Computed values

Within r2SCAN, AgSe (C2/m) is found to have a hull distance of 36 meV atom⁻¹, a cohesive energy of the solid of 2.77 eV per atom, a DOS(E_F) of 0.32 per eV per atom, a Sommerfeld constant without mass enhancement of 1.50 mJ/(mol K²) and a mass per unit volume of 7.05 g/cm^3.

La2Cu3Ga (Fmmm) was studied in r2SCAN, where its hull distance equals 37 meV atom⁻¹, its cohesive energy of the solid equals 4.04 eV per atom, its DOS(E_F) equals 0.87 per eV per atom, its Sommerfeld constant without mass enhancement equals 12.30 mJ/(mol K²) and its mass per unit volume equals 6.89 g/cm^3.